Simulation summary

We ran HSE06 on V₃PdN (No. 221) and found that its volume is 11.8 Å³/atom.

We ran r²SCAN on ZrNi₆Al (No. 123) and found that its volume is 11.9 Å³/atom.

We ran r2SCAN+rVV10 on the (013) surface plane of MgSnAsP (No. 24) and found that its surface energy is 0.89 J/m2.

We ran r2SCAN+U on Ba4CoRe2O12 (R-3m) and found that its nearest neighbours (Re–O) is 1.83 Å, its nearest neighbours (Co–O) is 2.13 Å and its nearest neighbours (Ba–O) is 2.82 Å.